At the r2SCAN+rVV10 level, monoclinic C₁₃H₁₈O₆ (No. 5) shows a mean electron effective mass of 13.00 m_e.
At the r2SCAN level, trigonal LiLa₃B₂O₈ (No. 164) shows a mean electron effective mass of 2.00 m_e.
At the r2SCAN level, tetragonal CaBi₂S₂F₄ (No. 139) shows a mean electron effective mass of 0.58 m_e.
At the PBEsol level, CaCd2SSe2 (Imm2) shows a mean electron effective mass of 0.16 m_e.
At the r2SCAN+U+rVV10 level, Mn2(TeO3)Br2 (P21/m) shows a mean electron effective mass of 1.80 m_e.
According to r2SCAN, trigonal CsAgPdF₆ (No. 149) has a mean electron effective mass of 9.50 m_e.
At the r2SCAN level, orthorhombic Sn₂IF₃ (No. 63) shows a mean electron effective mass of 0.59 m_e.
According to r2SCAN, cubic Ra₂ZnIrO₆ (No. 225) has a mean electron effective mass of 1.90 m_e.
At the r2SCAN+rVV10 level, monoclinic Tl₃InO₃ (No. 11) shows a mean electron effective mass of 0.28 m_e.
At the r2SCAN level, triclinic AgAuHF₆ (No. 1) shows a mean electron effective mass of 9.80 m_e.
According to r2SCAN+rVV10, hexagonal Ba₃Sr₃Sb₂N₂ (No. 194) has a mean electron effective mass of 0.52 m_e.
At the rVV10 level, C10H4Cl2N2S (P-1) (at 3 GPa) (remark: doubtful) shows a mean electron effective mass of 1.56 m_e.
According to r2SCAN, rhombohedral K₂ZrW₃O₁₂ (No. 166) has a mean electron effective mass of 1.60 m_e.
According to r2SCAN, tetragonal RbNaO (No. 129) has a mean electron effective mass of 0.35 m_e.
At the HSE06 level, o-hafnium oxide (No. 29) (uniaxial [001] strain of -0.75%) shows a mean electron effective mass of 1.73 m_e.
According to r2SCAN, monoclinic Pr₂NdPmN₄ (No. 10) has a mean electron effective mass of 0.12 m_e.
According to PBEsol, Sc2GeO4 (R-3m) (at 6 GPa) has a mean electron effective mass of 0.58 m_e.
At the r2SCAN level, orthorhombic Sr₅ZnGa₆S₁₅ (No. 40) shows a mean electron effective mass of 0.39 m_e.
According to AM05, ScGaSi2O7 (C2) has a mean electron effective mass of 0.68 m_e.
At the r2SCAN level, monoclinic Ca₂YAgS₄ (No. 10) shows a mean electron effective mass of 0.52 m_e.
At the r2SCAN level, monoclinic LiNbTe₃O₁₂ (No. 3) shows a mean electron effective mass of 0.61 m_e.
According to vdW-DF3-opt2, monoclinic C₁₀H₂F₂O₂S₂ (No. 15) has a mean electron effective mass of 4.56 m_e.
At the r2SCAN level, monoclinic Pb₂PuO₅ (No. 12) shows a mean electron effective mass of 6.40 m_e.
According to r2SCAN+D3(BJ), trigonal Ga₅Al₃Se₅S₃ (No. 156) (at p = 1.5 GPa) (remark: doubtful) has a mean electron effective mass of 0.58 m_e.
According to r2SCAN, tetragonal Cu₆ZnFe₂Sn₃S₁₂ (No. 82) has a mean electron effective mass of 0.36 m_e.
According to mBJ, hexagonal SnHgSe₂ (No. 186) has a mean electron effective mass of 0.27 m_e.
According to r2SCAN, monoclinic LaMoBO₆ (No. 4) has a mean electron effective mass of 6.40 m_e.
At the rVV10 level, monoclinic Ga₄TeS₃ (No. 8) shows a mean electron effective mass of 0.14 m_e.
At the r2SCAN+rVV10 level, triclinic C₂₁H₁₇N (No. 2) shows a mean electron effective mass of 8.00 m_e.
According to r2SCAN+rVV10, trigonal RaMg₂As₂ (No. 164) has a mean electron effective mass of 0.40 m_e.
At the r2SCAN level, CsSi (I41/acd) shows a mean electron effective mass of 0.72 m_e.
At the r2SCAN+rVV10 level, rhombohedral CrSnSe₃ (No. 148) shows a mean electron effective mass of 0.55 m_e.